Ca2AgCuF8 [#2] by r2SCAN meta-GGA → phonon entropy at 50 K 24 J/(mol K), phonon entropy at 100 K 84 J/(mol K), phonon entropy at 200 K 208 J/(mol K), phonon entropy at 298 K 305 J/(mol K), phonon entropy at 600 K 499 J/(mol K), phonon entropy at 1000 K 648 J/(mol K)
ScPd8Bi2 [C2/m] by r2SCAN meta-GGA → energy above the convex hull 40 meV atom⁻¹, cohesive energy per atom 4.21 eV atom⁻¹, density of states at the Fermi level 0.44 per eV per atom, unrenormalised electronic heat capacity coefficient 11.4 mJ/(mol K²), crystal density 11.42 g cm⁻³, formation energy with SOC -0.409 eV atom⁻¹
Ti4Ni2P3 [Amm2] by r2SCAN meta-GGA → energy above the convex hull 15 meV atom⁻¹, cohesive energy per atom 5.37 eV atom⁻¹, density of states at the Fermi level 0.55 per eV per atom, unrenormalised electronic heat capacity coefficient 11.61 mJ/(mol K²), crystal density 5.67 g cm⁻³
Mo4ZnGeC2 [#187] by r2SCAN meta-GGA → energy above the convex hull 106 meV atom⁻¹, cohesive energy per atom 5.42 eV atom⁻¹, density of states at the Fermi level 0.45 per eV per atom, unrenormalised electronic heat capacity coefficient 8.48 mJ/(mol K²), crystal density 8.57 g cm⁻³
Sr2CoRhO6 [#12] by r²SCAN+U → energy above the convex hull 0.0 meV atom⁻¹, density of states at the Fermi level 0.23 per eV per atom, unrenormalised electronic heat capacity coefficient 5.3 mJ/(mol K²), crystal density 6.03 g cm⁻³
Cu3Pd3S8 [R-3m] by r2SCAN meta-GGA → energy above the convex hull 54 meV atom⁻¹, cohesive energy per atom 3.69 eV atom⁻¹, density of states at the Fermi level 0.42 per eV per atom, unrenormalised electronic heat capacity coefficient 13.7 mJ/(mol K²), crystal density 5.26 g cm⁻³
HgCdSe2 [#160] by r²SCAN+rVV10 → constant-volume heat capacity at 50 K 49.2 J/(mol K), constant-volume heat capacity at 100 K 77.6 J/(mol K), constant-volume heat capacity at 200 K 93.2 J/(mol K), constant-volume heat capacity at 298 K 96.8 J/(mol K), constant-volume heat capacity at 600 K 98.8 J/(mol K), constant-volume heat capacity at 1000 K 99.6 J/(mol K)
G-phase MnAl12, -0.75% uniaxial strain along [111] by PBEsol+DMFT → linear specific heat coefficient γ 7.51 mJ/(mol K²)
Yb3Ni7B2 [#194] by r2SCAN meta-GGA → energy above the convex hull 0.0 meV atom⁻¹, cohesive energy per atom 4.69 eV atom⁻¹, density of states at the Fermi level 1.20 per eV per atom, unrenormalised electronic heat capacity coefficient 34.0 mJ/(mol K²), crystal density 10.25 g cm⁻³, formation energy with SOC -0.464 eV atom⁻¹
Mg2Pt [#140] by r2SCAN meta-GGA → Cp(300 K) 71.1 J/(mol K), heat capacity per unit mass at room temperature 0.292 J g⁻¹ K⁻¹, electronic heat capacity 0.6 J/(mol K)
MnFePtGa [#44] by r2SCAN meta-GGA → energy above the convex hull 128 meV atom⁻¹, cohesive energy per atom 4.47 eV atom⁻¹, density of states at the Fermi level 0.37 per eV per atom, unrenormalised electronic heat capacity coefficient 3.44 mJ/(mol K²), crystal density 11.17 g cm⁻³, formation energy with SOC -0.361 eV atom⁻¹
pure Ni5Al3 by r2SCAN meta-GGA → excess volume relative to the pure elements -9.59 %, formation enthalpy -432.0 kJ/mol, energy relative to competing phases -6.80 kJ/mol
Zn5Se4S [#160] by r2SCAN meta-GGA → equilibrium volume at room temperature 22.27 Å³ per atom, density at room temperature 5.03 g cm⁻³, bulk modulus K0 in the static approximation 68 GPa, bulk modulus of elasticity at 0 K 66 GPa, bulk modulus of elasticity at room temperature 65 GPa, Cp(300 K) 236 J/(mol K)
amorphous Sn46In27Zr27 oxide by r²SCAN+rVV10 (remark: a learned potential made the glass) → vibrational entropy at room temperature 2.41 k_B per atom, zero-point energy 66.6 meV atom⁻¹
NbVMo6 [#123] by r2SCAN meta-GGA → energy above the convex hull 15 meV atom⁻¹, cohesive energy per atom 5.69 eV atom⁻¹, density of states at the Fermi level 0.51 per eV per atom, unrenormalised electronic heat capacity coefficient 9.68 mJ/(mol K²), crystal density 9.59 g cm⁻³
V3NiIr2 [#65] by r2SCAN meta-GGA → energy above the convex hull 48 meV atom⁻¹, cohesive energy per atom 5.95 eV atom⁻¹, density of states at the Fermi level 0.85 per eV per atom, unrenormalised electronic heat capacity coefficient 12.00 mJ/(mol K²), crystal density 12.67 g cm⁻³, formation energy with SOC -0.465 eV atom⁻¹
Zr2V2B3 [#12], -1% biaxial strain in the (010) plane by PBEsol+DMFT → linear specific heat coefficient γ 10.626 mJ/(mol K²)
CaLa2Au3 [#65] by r2SCAN meta-GGA → energy above the convex hull 47 meV atom⁻¹, cohesive energy per atom 4.21 eV atom⁻¹, density of states at the Fermi level 0.73 per eV per atom, unrenormalised electronic heat capacity coefficient 10.26 mJ/(mol K²), crystal density 9.71 g cm⁻³, formation energy with SOC -0.855 eV atom⁻¹
AgPtIrO6 [#163] by r2SCAN meta-GGA → phonon entropy at 50 K 17.1 J/(mol K), phonon entropy at 100 K 52.2 J/(mol K), phonon entropy at 200 K 122.4 J/(mol K), phonon entropy at 298 K 182.7 J/(mol K), phonon entropy at 600 K 317.7 J/(mol K), phonon entropy at 1000 K 426.6 J/(mol K)
Sr3ZrSe5 [#12] by PET-MAD, harmonic, on a structure that the potential relaxed and DFT didn't → ω_upper/ω_lower of the lowest phonon gap (MLIP, 1 if none) 1, EZP (ML potential) 23.2 meV atom⁻¹, vibrational contribution to the entropy at T = 298 K (ML potential) 360.0 J/(mol K)
CuSn with Au on 2 of 10 Cu sites and Pb on 5 of 10 Sn sites by r2SCAN meta-GGA (remark: it fails the test of stability) → excess volume relative to the pure elements -2.11 %, formation enthalpy 0.00920 eV/atom, energy relative to competing phases 0.065 eV/atom
LaRhGe [#12] by PBEsol+DMFT → linear specific heat coefficient γ 3.429 mJ/(mol K²)
CsRb2SiF7 [#127] by r2SCAN meta-GGA → constant-volume heat capacity at 50 K 88 J/(mol K), constant-volume heat capacity at 100 K 141 J/(mol K), constant-volume heat capacity at 200 K 197 J/(mol K), constant-volume heat capacity at 298 K 228 J/(mol K), constant-volume heat capacity at 600 K 260 J/(mol K), constant-volume heat capacity at 1000 K 268 J/(mol K)
Cu2CoTeO6 [#15] by r²SCAN+U → energy above the convex hull 98 meV atom⁻¹, density of states at the Fermi level 0.10 per eV per atom, unrenormalised electronic heat capacity coefficient 2.5 mJ/(mol K²), crystal density 6.07 g cm⁻³, DOS(EF) (with SOC) 0.11 per eV per atom
MgSnSe2 [#166] by r2SCAN meta-GGA → constant-volume heat capacity at 50 K 46.8 J/(mol K), constant-volume heat capacity at 100 K 77.6 J/(mol K), constant-volume heat capacity at 200 K 93.2 J/(mol K), constant-volume heat capacity at 298 K 96.8 J/(mol K), constant-volume heat capacity at 600 K 98.8 J/(mol K), constant-volume heat capacity at 1000 K 99.6 J/(mol K)
Cr3RhN [#221] by r2SCAN meta-GGA → phonon entropy at 50 K 8.5 J/(mol K), phonon entropy at 100 K 37.5 J/(mol K), phonon entropy at 200 K 90.0 J/(mol K), phonon entropy at 298 K 129.0 J/(mol K), phonon entropy at 600 K 207.5 J/(mol K), phonon entropy at 1000 K 269.0 J/(mol K)
SnSi3 [P2/m] by DFT (PBEsol) → lowest zone-centre optic mode frequency (negative when imaginary) 43.10 cm-1, average linear CTE at room temperature 3.827 ppm/K, mode-averaged Grüneisen parameter at room temperature 0.555, heat capacity Cp at room temperature 85.72 J/(mol K), absolute entropy at 298.15 K 101.40 J/(mol K)
a-Hf-La-O-N (cation ratio Hf:La = 56:44, N/(N+O) = 0.24) by r²SCAN+rVV10 (remark: a learned potential made the glass) → vibrational entropy at room temperature 2.83 k_B per atom, zero-point energy 59.1 meV atom⁻¹
ZrPdSi [#62] by r2SCAN meta-GGA → energy above the convex hull 0.0 meV atom⁻¹, cohesive energy per atom 5.86 eV atom⁻¹, density of states at the Fermi level 0.07 per eV per atom, unrenormalised electronic heat capacity coefficient 0.51 mJ/(mol K²), crystal density 7.61 g cm⁻³
BaTm2ZnO5 [#62] by r2SCAN meta-GGA → constant-volume heat capacity at 50 K 38.7 J/(mol K), constant-volume heat capacity at 100 K 92.7 J/(mol K), constant-volume heat capacity at 200 K 158.4 J/(mol K), constant-volume heat capacity at 298 K 188.1 J/(mol K), constant-volume heat capacity at 600 K 214.2 J/(mol K), constant-volume heat capacity at 1000 K 220.5 J/(mol K)
Sr2Ag4Zn3In [P-4m2] by r2SCAN meta-GGA → energy above the convex hull 56 meV atom⁻¹, cohesive energy per atom 2.42 eV atom⁻¹, density of states at the Fermi level 0.48 per eV per atom, unrenormalised electronic heat capacity coefficient 11.3 mJ/(mol K²), crystal density 6.77 g cm⁻³
Fe3B2 [#127] by r²SCAN, harmonic → band-edge frequency ratio f_upper/f_lower of the first phononic bandgap calculated with r2SCAN (1 if no gap exists) 1.46, DFT-r2SCAN zero point energy 67.6 meV atom⁻¹, harmonic vibrational entropy at 298 K from r2SCAN 84.5 J/(mol K)